Calculated properties

formula  space group  theory  remark  result
PdSnSb2  Cmmm  PBEsol+DMFT  -  γel 5.364 mJ/(mol K²)
Ca2BiAlO6  P21/c  r2SCAN  -  lattice vibrational entropy at 50 K 9 J/(mol K); lattice vibrational entropy at 100 K 40 J/(mol K); lattice vibrational entropy at 200 K 119 J/(mol K); lattice vibrational entropy at 298 K 189 J/(mol K); lattice vibrational entropy at 600 K 341 J/(mol K); lattice vibrational entropy at 1000 K 463 J/(mol K)
NbO2F  Cc  r2SCAN  -  lattice vibrational entropy at 50 K 5.6 J/(mol K); lattice vibrational entropy at 100 K 22.0 J/(mol K); lattice vibrational entropy at 200 K 57.2 J/(mol K); lattice vibrational entropy at 298 K 85.6 J/(mol K); lattice vibrational entropy at 600 K 146.0 J/(mol K); lattice vibrational entropy at 1000 K 194.8 J/(mol K)
Si0.78Al0.22O0.329N1.041 glass  -  r2SCAN+rVV10  a learned potential made the glass  vibrational entropy (300 K) 1.30 k_B per atom; vibrational zero-point energy 107 meV/atom
Sc4GeTe4  C2/m  r2SCAN+rVV10  -  molar heat capacity at constant volume at 50 K 76.5 J/(mol K); molar heat capacity at constant volume at 100 K 153.9 J/(mol K); molar heat capacity at constant volume at 200 K 201.6 J/(mol K); molar heat capacity at constant volume at 298 K 214.2 J/(mol K); molar heat capacity at constant volume at 600 K 221.4 J/(mol K); molar heat capacity at constant volume at 1000 K 223.2 J/(mol K)
Ba3Au4In4  Immm  r2SCAN  -  ΔE_hull 13 meV/atom; cohesive energy per atom 3.36 eV per atom; total density of states (TDOS) at EF 0.39 per eV per atom; unrenormalized Sommerfeld coefficient γ0 10.1 mJ/(mol K²); mass per unit volume 9.14 g cm⁻³; heat of formation with spin-orbit effects included -0.696 eV per atom
Zr2InGa2  P4/mbm  r2SCAN  -  ΔE_hull 30 meV/atom; cohesive energy per atom 4.47 eV per atom; total density of states (TDOS) at EF 0.33 per eV per atom; unrenormalized Sommerfeld coefficient γ0 3.85 mJ/(mol K²); mass per unit volume 7.50 g cm⁻³
La4BiTe3  I4/mmm  a learned potential, quasi-harmonic to first order, at constant pressure, without any electrons' part, on a structure that the potential relaxed and DFT didn't  -  heat capacity at constant pressure at 300 K by a learned potential 198.4 J/(mol K)